DFT results

At the HSE06 level, VAu3Se4 (P-43m, no. 215) shows a calculated least direct gap of 1.59 eV, a calculated band gap with spin-orbit coupling of 1.40 eV and a calculated least direct gap with spin-orbit coupling of 1.61 eV. According to band alignment (HSE06, as a correction to r²SCAN+rVV10), a Ti2PbO6(311) slab (Pbcn, no. 60) (against: TiO2) (remark: about 0.6 eV less on a face of like energy) has a barrier for holes from rutile TiO2 by HSE06 of 0.23 eV. According to r²SCAN, YNa2KSi6O15 (Imma, no. 74) (at a temperature of 600 K) has a cubic forces at classical thermal displacements percent of harmonic of 20 and a tunnelling percent of conductivity of 55. According to PBEsol, Al3Ti9C2N (P-3m1, no. 164) has a calculated band gap of 0.0 eV. At the r²SCAN level, ScY5 (P-62m, no. 189) shows an electrons per atom (filled shells, Y 4d) of 2.1, a band centre from the Fermi level (filled shells, Y 4d) of -1.00 eV, an electrons per atom (filled shells, Sc 3d) of 1.6 and a band centre from the Fermi level (filled shells, Sc 3d) of -0.83 eV. According to GW (G0W0 from r²SCAN), C14H12O8S4 (P-1, no. 2) (under uniaxial strain of +2.4% in the [100] direction) has a calculated band gap of 3.0 eV. At the r²SCAN+rVV10 level, SnGe2Te4 (C2/m, no. 12) shows a volume of 30 Å³ per atom. According to r²SCAN+U, U2Gd4O11 (C2, no. 5) has a site moments (U) of 0.90 μB. At the r²SCAN level, In3Sc5Ca (P6_3/mcm, no. 193) shows an electrons per atom (filled shells, Sc 3d) of 1.8, a band centre from the Fermi level (filled shells, Sc 3d) of -1.20 eV, an electrons per atom (filled shells, In 5s) of 1.3, a band centre from the Fermi level (filled shells, In 5s) of -5.78 eV, an electrons per atom (filled shells, In 5p) of 3.0 and a band centre from the Fermi level (filled shells, In 5p) of -1.76 eV. According to Boltzmann equation in PET-MAD, on a structure that the potential relaxed and DFT didn't, YN (P63/mmc) (temperature: 300) has a share of the lattice thermal conductivity that is tunnelling between modes at 300 K by the Boltzmann equation in a learned potential of 3.55 %, a share of the heat-carrying phonons' scattering that is by four-phonon collisions at 300 K by the Boltzmann equation in a learned potential of 6.5 %, a free path beyond which half of the heat is carried at 300 K by the Boltzmann equation in a learned potential of 7.5 nm, a lattice thermal conductivity along a at 300 K by the Boltzmann equation in a learned potential of 8.62 W/(m K), a lattice thermal conductivity along b at 300 K by the Boltzmann equation in a learned potential of 8.62 W/(m K) and a lattice thermal conductivity along c at 300 K by the Boltzmann equation in a learned potential of 11.87 W/(m K). According to HSE06, Ag2TlAsO4 (I-42m, no. 121) has a calculated band gap of 3.0 eV. According to r²SCAN, ZnAgPdSr (R3m, no. 160) has a plasma frequency of 5.49 eV, a rms Fermi velocity of 8.23 ×10⁵ m/s, a resistivity times mean free path of 14.3 ×10⁻¹⁶ Ω m², a lowest plasma frequency of 3.63 eV, a highest plasma frequency of 6.21 eV and a resistivity times mean free path along best axis of 11.8 ×10⁻¹⁶ Ω m². According to r²SCAN, Zn2Cu4Mg3 (C2/m, no. 12) has an electrons per atom (filled shells, Cu 3d) of 9.8, a band centre from the Fermi level (filled shells, Cu 3d) of -3.20 eV, an electrons per atom (filled shells, Zn 3d) of 10 and a band centre from the Fermi level (filled shells, Zn 3d) of -7.58 eV. At the r²SCAN+rVV10 level, an InRu2Y3(100) slab (Cmcm, no. 63) shows a surface energy of 1.5 J/m². According to r²SCAN, AlTi2O (P6_3/mmc, no. 194) has an interband ε2 (0.5 eV) of 31, an interband ε2 (0.75 eV) of 28, an interband ε2 (1 eV) of 23, an interband ε2 (1.25 eV) of 27, an interband ε2 (1.5 eV) of 29 and an interband ε2 (2 eV) of 24. At the r²SCAN level, GaAg2SbSe4 (I-4, no. 82) shows a refractive indices for light polarised (across c) of 3.021 and a refractive indices for light polarised (along c) of 3.108.